First-principles data

Sc3Co (Immm) by r2SCAN -> color coordinate L* 75, color coordinate a* 2, b* -1, metric chroma C*ab 2
SrPdAgZn (R3m) by r2SCAN -> EFG tensor eigenvalue Vzz for Sr -5.75 ×10²¹ V/m², EFG asymmetry parameter η at the Sr site 0.00, Sr quadrupolar coupling constant CQ (absolute value) 42.4 MHz, frequency of the uppermost Sr NQR line 7.06 MHz, EFG tensor eigenvalue Vzz for Pd 6.56 ×10²¹ V/m², EFG asymmetry parameter η at the Pd site 0.00
O3-nickel dioxide(0001) surface by HSE06, as a correction to r2SCAN+U+rVV10 -> surface ionization potential from the HSE06 hybrid functional 9.46 eV, EA (HSE06, most stable surface) 6.90 eV
Y2CuSb (Amm2) by r2SCAN -> Y 4d PDOS per atom integrated over occupied states 2.1, occupied Y 4d band center relative to the Fermi level -1.95 eV, Cu 3d PDOS per atom integrated over occupied states 9.7, occupied Cu 3d band center relative to the Fermi level -3.10 eV, Sb 5s PDOS per atom integrated over occupied states 1.5, occupied Sb 5s band center relative to the Fermi level -10.08 eV